Calculated properties

Crystal  Space group  System  Method  Remark  Lowest stable net charge [e]
zinc-blende GaP  F-43m  Cd on Ga's site next to a vacancy of Ga  hybrid DFT (HSE06)  Cd_Ga–v_Ga can rearrange into a lower defect; shallow levels aren't counted  -4
cubic diamond (C)  -  Sn–As defect pair (Sn_C–As_C)  hybrid DFT (HSE06)  As_C–Sn_C(0) may not be converged; shallow levels aren't counted  0
GaAs  -  Te–S defect pair (Te_As–S_As)  hybrid DFT (HSE06)  the host may rearrange around S_As–Te_As(0); shallow levels aren't counted  0
ordered Hf₀.₅Zr₀.₅O₂  Pc, #7  La–Ga defect pair (La_Hf–Ga_Hf), ordered alloy phase  hybrid DFT (HSE06)  shallow levels aren't counted  -2
zircon-type HfSiO₄  -  B–B defect pair (B_Si–B_Si)  hybrid DFT (HSE06)  shallow levels aren't counted  -2
bixbyite In2O3  Ia-3  Ti on In's site next to Zn on In's site  hybrid DFT (HSE06)  shallow levels aren't counted  0
anatase TiO2  I41/amd  Y on Ti's site  hybrid DFT (HSE06)  shallow levels aren't counted  -1
zinc-blende AlAs  F-43m  Be on Al's site next to a vacancy of Al  hybrid DFT (HSE06)  Be_Al–v_Al can rearrange into a lower defect; shallow levels aren't counted  -4
alpha-quartz GeO2  P3121  Al on Ge's site next to F on O's site  hybrid DFT (HSE06)  Al_Ge–F_O(-2) is lower with its parts further apart; shallow levels aren't counted  -2